Simulation summary

formula & space group & system & theory & remark & result \\
\hline
Ba2NiTaO6 & Fm-3m & - & r²SCAN+U & - & shear modulus 70.2 GPa; Young's modulus 180 GPa; Poisson ratio 0.28; density 7.73 g/cm³; hydrostatic bulk modulus 137 GPa; universal anisotropy index 0.89 \\
Ba$_{4}$Ag$_{4}$Si$_{2}$Te$_{9}$ & Pbam, #55 & - & r²SCAN+rVV10 & without LO-TO splitting & top optical phonon 479 cm⁻¹ \\
MgRh$_{2}$Ge & Fm$\bar{3}$m, #225 & - & r²SCAN & - & bulk modulus 183 GPa \\
Mg$_{2}$CrN$_{3}$ & Cmc2$_{1}$, #36 & for T = 300 K & r²SCAN & - & cubic forces at classical thermal displacements percent of harmonic 15; four phonon percent of heat carrying phonons scattering 7; tunnelling percent of conductivity 1 \\